Computed values

compound	symmetry	case	theory	remark	result	observed
paraelectric antimony sulfide iodide	-	-	r2SCAN+rVV10	-	hull distance 0.0 meV per atom; E_coh per atom 2.82 eV atom⁻¹; crystallographic density Dx 5.17 g/cc; formation energy per atom including spin-orbit coupling -0.366 eV atom⁻¹	density = 5.33 g/cm³ (308 K, X-ray); SbSI (phase not stated): formation enthalpy = -25.4 kcal/mol (vapour pressure measurement)
BaBiO(BO₃)	C2/m	-	r²SCAN	-	Ba-site Vzz -2.97 ×10²¹ V/m²; barium electric field gradient (EFG) asymmetry parameter 0.74; Ba NQCC (absolute value) 16.9 MHz; highest NQR transition frequency for Ba 9.22 MHz; Bi-site Vzz -86.8 ×10²¹ V/m²; bismuth electric field gradient (EFG) asymmetry parameter 0.39	-
copper phosphate	P2₁/c	-	r2SCAN+U	-	hull distance 6 meV per atom; crystallographic density Dx 4.62 g/cc	-
(1 1 0)-oriented Ni₃CuAl₂ surface	P4/mmm	6.1 Å film	HISS	doubtful: it includes the strain energy of another functional's geometry	surface energy γ 1.7 J/m²	-
Li2CrP2O7	P21	-	HSE	-	size of the largest magnetic moment inside any chromium atomic sphere 3.11 Bohr magnetons	-
Bi3GaS6	Cmc21	S on Ga's site	DD-RSH-CAM	further charges may be stable	(1-/3+) charge transition level above the VBM 1.14 eV; (1-/3+) charge transition level below the CBM 0.98 eV	-
InV2O5	Cmcm	(100) surface, ending in InV2O5 over InV2O5	r²SCAN	-	work function Φ 4.2 eV	-
BeSnAsP	I212121	holes	HSE06 + SOC	-	thermoelectric power (TEP) at 600 K with doping of 1e+18 per cubic centimetre 509 μV/K; thermoelectric power (TEP) at 600 K with doping of 1e+19 per cubic centimetre 321 μV/K; thermoelectric power (TEP) at 600 K with doping of 1e+20 per cubic centimetre 171 μV/K; thermoelectric power (TEP) at 600 K with doping of 1e+21 per cubic centimetre 70 μV/K	-
Ti₄ZnC₂	Cmcm	-	r²SCAN	-	optical reflectivity R at 450 nm 43 %; optical reflectivity R at 550 nm 45 %; optical reflectivity R at 633 nm 46 %; optical reflectivity R at 650 nm 46 %	-
Pt₆Cu₃Al	P2₁/m	-	r²SCAN	-	Al-site Vzz -1.04 ×10²¹ V/m²; aluminum electric field gradient (EFG) asymmetry parameter 0.51; Al NQCC (absolute value) 3.70 MHz; highest NQR transition frequency for Al 1.06 MHz	-
Ni₂CuAl	I4/mmm	-	r²SCAN	-	average volume per atom 11 Å³ per atom	-
Y₃Ag₂AuCu₃In₃	Imm2	-	HSE	-	computed energy gap 0.0 eV	-